DFT-LDA run on PH4Br (P4/nmm) finished: volume of the conventional unit cell = 137.5 Å³, number of formula units Z = 2
hybrid DFT (HSE06) run on LaNiBi (F-43m, no. 216) finished: unit-cell volume = 299.0 Å³, number of formula units Z = 4
DFT (r2SCAN) run on BaGa4Te7 (Pmn21) finished: unit cell volume (24 atoms) = 818.6 Å³
DFT (r2SCAN) run on Rh3H8 (Pm-3m) finished: cell volume (11 atoms) = 74.03 Å³, volume per atom = 6.730 Å³